According to r2SCAN, intermetallic V5WRu2 (space group I4/mmm) has an elastic stiffness constant C11 of 383 GPa, an elastic stiffness constant C12 of 225 GPa, an elastic stiffness constant C13 of 156 GPa, an elastic stiffness constant C33 of 443 GPa, an elastic stiffness constant C44 of 88.2 GPa and an elastic stiffness constant C66 of 120 GPa.
At the r2SCAN level, intermetallic Mn3Pt4Au (space group Pmmm) shows an elastic stiffness constant C44 of 96.1 GPa, an elastic stiffness constant C55 of 107 GPa and an elastic stiffness constant C66 of 109 GPa.